Calculated properties

Sc₃AuIn₂ (P4/mmm) by DFT (LDA) -> near-Fermi-level density of states (DOS, window half-width ≈ 0.2 eV) 0.972 states/eV per atom
Ag₂GaAl₂ (P3̄m1) by DFT-r2SCAN -> Fermi-level density of states 0.33 per eV per atom
PdTiO₄ (I4₁md), v_{O}, Wyckoff position 8b (0, 0.3, 0.5), chemical potentials fixed by the host's decomposition products by r²SCAN with HSE06 band edges (remark: further charges may be stable) -> energy of formation for net charge +1 with the electron chemical potential at the VBM 0.32 eV, energy of formation for net charge 0 with the electron chemical potential at the VBM 1.73 eV
Sc6MnAs2 (P-62m) by DFT-r2SCAN -> G 49.5 GPa, E 122 GPa, Poisson's ratio 0.23, ρ_calc 4.27 g/cm^3, bulk modulus 73.9 GPa, A_U 0.36
V15MoFe4 (P4/mmm) by DFT-r2SCAN -> calculated E_gap 0.00 eV
GaTeS₃ (P2₁/c) by r²SCAN+rVV10 -> NN Ga–S separation 2.23 Å, NN Te–S separation 2.38 Å
NbIrZn (P6̄2m) by DFT-r2SCAN -> N(E_F) with SOC 0.70 per eV per atom, E_coh with spin-orbit coupling 5.21 eV/atom
Ca₂AgBiS₄ (Fmm2), Sn_{Bi}, growth conditions most conducive to defect formation by r²SCAN with HSE06 band edges -> energy of defect formation with the Fermi level at the gap centre 0.42 eV
BaSi₇P₁₀ (P1) by DFT-r2SCAN -> electron density-of-states effective mass 0.53 mₑ, effective density of states for electrons at room temperature 9.6e+18 per cm³, CB1–CB2 separation 0.30 eV, hole effective mass 1.3 mₑ, effective hole mass for density of states calculations 2.5 mₑ, valence-band effective DOS at room temperature 1e+20 per cm³
(100) Hf₂MnCo surface (P4/mmm), 2 Hf termination above MnCo and, on the other side, MnCo termination above 2 Hf by DFT-r2SCAN -> surface energy averaged over both terminations 2.17 J/m^2, average of the principal surface stresses (mean of both faces, tension positive) 1.6 N/m
AlB2-type VB2 (P6/mmm), +3% uniaxial strain along [0001], other dimensions held by DFT-r2SCAN -> frequency of the lowest Γ-point optical mode (negative values denote imaginary frequencies) 451.4 cm-1
Sc₂NiSi (Amm2) by DFT-r2SCAN -> average Bader charge of Sc 1.52 e, average Bader charge of Ni -1.50 e, average Bader charge of Si -1.55 e
La₃AuGeS₇ (P6₃) by DFT-HSE06 -> ε_inf 6.56, index of refraction (n) 2.56, optical anisotropy Δn 0.022, normal-incidence reflectance below the band gap 0.192, α_e 43.5 Å³ per formula unit
CaMnP₄O₁₂ (C2/c) by r²SCAN+U -> E_hull 1 meV atom⁻¹, ρ_calc 2.83 g/cm^3
YCoGa3 (Pnma) by DFT-r2SCAN -> electric field gradient (EFG) V_zz at yttrium nuclei 5.05 ×10²¹ V/m², η_Q(Y) 0.58, electric field gradient (EFG) V_zz at cobalt nuclei 1.94 ×10²¹ V/m², η_Q(Co) 0.48, absolute value of the nuclear quadrupole coupling constant of cobalt 19.8 MHz, highest-frequency Co NQR line 4.13 MHz
Sc₂VO₄(PO₄) (I4̄m2) by TASK -> calculated direct–fundamental bandgap difference (TASK) 0.00 eV